* cubic AuTi$_{3}$N (Pm$\bar{3}$m): r2SCAN meta-GGA mean atomic volume 14 Å³ per atom
* orthorhombic C$_{14}$H$_{15}$NO$_{2}$ (Aea2): r2SCAN+rVV10 shifted to the HSE06 gap static index of refraction (electronic only) 1.79, high-frequency dielectric constant 3.21, refractive index at a wavelength of 589 nm 1.86, birefringence in the long-wavelength limit 0.371, Δn at 589 nm 0.441, Abbe number 15
* C19H14N2O3 (P-1): r2SCAN+rVV10 shifted to the HSE06 gap static index of refraction (electronic only) 1.85, high-frequency dielectric constant 3.42, refractive index at a wavelength of 589 nm 1.92, birefringence in the long-wavelength limit 0.375, Δn at 589 nm 0.429, Abbe number 15
* Sr3Pt (Cmcm): r2SCAN+rVV10 basal spacing of the crystal 7.02 Å, shortest interlayer contact 4.34 Å